Simulation summary

Crystal; Space group; Case; measured; Functional; Result
FeHf2Mn3; R-3m, no. 166; uniaxial ε_[0001] = +2%, ε⊥ = 0; -; PBEsol+DMFT; Sommerfeld coefficient γ 49.932 mJ/(mol K²)
Ca4GeSi; R-3m, no. 166; -; -; r2SCAN meta-GGA; "lowest zone-centre optic mode frequency (negative when imaginary) 105.0 1/cm; average linear CTE at 300 K 13.53 ppm/°C; Grüneisen parameter at 300 K 1.230; constant-pressure heat capacity (Cp) at 300 K 143.82 J/(mol K); third-law entropy at 298.15 K 199.86 J/(mol K)"
NaCl-type SeSn; -; -; "SeSn (Pnma): standard entropy 86.2 J/(mol K) (298 K); SeSn (α, Pnma): heat capacity 51.9 J/(mol K) (298.15 K, assessed from calorimetry)"; DFT-LDA; "average linear CTE at 300 K 17.88 ppm/°C; Grüneisen parameter at 300 K 2.177; constant-pressure heat capacity (Cp) at 300 K 50.64 J/(mol K); third-law entropy at 298.15 K 91.62 J/(mol K)"
Li3MnPdO6; C2; -; -; r2SCAN meta-GGA; "distance to the convex hull 113 meV per atom; E_coh 4.23 eV atom⁻¹; total DOS at the Fermi energy 0.34 per eV per atom; bare Sommerfeld coefficient 8.7 mJ/(mol K²); crystallographic density Dx 4.44 g/cm^3"
Ba6O8Zr; Fm-3m, no. 225; -; -; r2SCAN, harmonic, at constant volume; CV(298 K) from r2SCAN harmonic phonons 336 J/(mol K)
Mo2Ti2V; R-3m, no. 166; -; -; PBEsol+DMFT; Sommerfeld coefficient γ 20.645 mJ/(mol K²)
ZrPd2Cd; Fm-3m; -; -; r2SCAN meta-GGA; "lowest zone-centre optic mode frequency (negative when imaginary) 98.38 1/cm; average linear CTE at 300 K 12.45 ppm/°C; Grüneisen parameter at 300 K 2.369; constant-pressure heat capacity (Cp) at 300 K 101.20 J/(mol K); third-law entropy at 298.15 K 167.60 J/(mol K)"
Ag2F6NaZn; P21/c, no. 14; -; -; r2SCAN meta-GGA; "distance to the convex hull 28 meV per atom; E_coh 3.35 eV atom⁻¹; total DOS at the Fermi energy 0.17 per eV per atom; bare Sommerfeld coefficient 3.9 mJ/(mol K²); crystallographic density Dx 5.38 g/cm^3"
Co3CuPt; R3m, no. 160; pressurized to 7.5 GPa; -; PBEsol+DMFT; Sommerfeld coefficient γ 80.95 mJ/(mol K²)
Al3Co4Nb2; P-3m1, no. 164; -; -; PBEsol+DMFT; Sommerfeld coefficient γ 56.196 mJ/(mol K²)
CrEu2O3; Immm, no. 71; -; -; r2SCAN+U; "distance to the convex hull 45 meV per atom; total DOS at the Fermi energy 0.68 per eV per atom; bare Sommerfeld coefficient 9.60 mJ/(mol K²); crystallographic density Dx 7.89 g/cm^3"
C3Hf8N3Zn2; P-3m1, no. 164; -; -; r2SCAN meta-GGA; "distance to the convex hull 91 meV per atom; E_coh 6.85 eV atom⁻¹; total DOS at the Fermi energy 0.29 per eV per atom; bare Sommerfeld coefficient 10.9 mJ/(mol K²); crystallographic density Dx 12.15 g/cm^3; SOC-corrected formation energy -1.163 eV atom⁻¹"
TaRh5; Cmmm; -; -; PBEsol+DMFT; Sommerfeld coefficient γ 12.372 mJ/(mol K²)
rock-salt CaO; Fm-3m; -; linear thermal expansion coefficient 13.8 10⁻⁶/K (273 to 1973 K), Grüneisen parameter 1.19 (lime, 298 K), heat capacity 42.8 J/(mol K), standard entropy 40 J/(mol K) (cubic); DFT (PBEsol); "average linear CTE at 300 K 11.82 ppm/°C; Grüneisen parameter at 300 K 1.599; constant-pressure heat capacity (Cp) at 300 K 42.88 J/(mol K); third-law entropy at 298.15 K 40.20 J/(mol K)"
NbRu2Zr; Fm-3m, no. 225; -; -; PBEsol+DMFT; Sommerfeld coefficient γ 9.700 mJ/(mol K²)
Ga16Rh7Ti6; Fm-3m, no. 225; -; -; r2SCAN meta-GGA; "distance to the convex hull 64 meV per atom; E_coh 4.45 eV atom⁻¹; total DOS at the Fermi energy 0.48 per eV per atom; bare Sommerfeld coefficient 32.8 mJ/(mol K²); crystallographic density Dx 8.02 g/cm^3"